| crystal | case | functional | remark | effective correlation energy U (charge +1) [eV] | effective correlation energy U (charge 0) [eV] |
|---|---|---|---|---|---|
| melt-quenched amorphous Al₂O₃ | Al-site Sb (Sb_Al), averaged over sites | HSE06 hybrid DFT | this method failed its lab check; a learned potential made the glass | -0.78 | 3.21 |